With r2SCAN+rVV10, we obtain for BaMnSi (#129) a unit cell volume of 152.9 Å³ and a number of formula units Z of 2.

With LDA, we obtain for YSc<sub>2</sub>AlN<sub>4</sub> (#1) a volume of the conventional unit cell (Z = 2) of 180.3 Å³.

With r2SCAN, we obtain for LiAl<sub>2</sub>SiB<sub>6</sub>O<sub>13</sub>(OH)<sub>3</sub> (#8) a volume of the conventional unit cell (Z = 2) of 396.7 Å³.

Calculations on LaYScAlO<sub>6</sub> (#82) with MACE-MPA-0+D3(BJ) (machine-learned potential) yield a volume of the conventional unit cell of 232.5 Å³ and a number of atoms in the cell of 20.

Calculations on LiAgS (#129) with PBE+SOC yield a volume of the conventional unit cell of 97.77 Å³ and a number of atoms in the cell of 6.

With r2SCAN, we obtain for silver diphosphide (#14) a unit cell volume (12 atoms) of 227.4 Å³.

With r2SCAN+rVV10, we obtain for LaPd<sub>2</sub>Al<sub>3</sub> (#191) a unit cell volume (Z = 1) of 110.5 Å³ and a volume per atom of 18.42 Å³.

With PBE, we obtain for ordered CdSe<sub>0.75</sub>S<sub>0.25</sub> (#8) a unit cell volume of 461.8 Å³ and a number of atoms in the cell of 16.

Calculations on La<sub>3</sub>Rh<sub>2</sub>In<sub>3</sub> (#189) with vdW-DF3-opt1 yield a volume of the conventional unit cell of 199.9 Å³ and a number of formula units Z of 1.

Calculations on Sc3AlCrN5 (P3m1) with r2SCAN yield a cell volume of 102.4 Å³, a number of atoms in the cell of 10 and a volume per atom of 10.24 Å³.

With r2SCAN, we obtain for Sr<sub>2</sub>Pd<sub>2</sub>Ga<sub>3</sub> (#12) a unit cell volume (14 atoms) of 309.1 Å³ and a volume per atom of 22.08 Å³.

With SevenNet-l3i5 (machine-learned potential), we obtain for Cs<sub>3</sub>H<sub>2</sub>F (#71) a unit cell volume of 398.2 Å³ and a number of atoms in the cell of 12.

Calculations on MnAu<sub>2</sub>Ga (#225) with LDA yield a cell volume of 243.9 Å³ and a number of formula units Z of 4.

With PBEsol, we obtain for strontium thioaluminate (#66) a unit cell volume of 638.8 Å³, a number of formula units Z of 4 and a volume per atom of 22.81 Å³.

Calculations on HfVO<sub>4</sub> (#22) with PET-OMat-S (machine-learned potential) yield a volume of the unit cell (Z = 4) of 307.6 Å³.

With r2SCAN, we obtain for Cu2In (Cmcm) a volume of the conventional unit cell of 179.6 Å³ and a number of formula units Z of 4.